First-principles data

Crystal & Symmetry & Case & Theory & Surface energy relative to the bulk and H2 molecules [J/m²] \\
\hline
diamond-cubic Ge & Fd-3m & (110) surface, 8.0 Å film, hydrogen-capped & PBEsol & 0.372 \\
diamond-cubic Sn(110) & - & 4.7 Å thick hydrogen-passivated film & LDA & 0.430 \\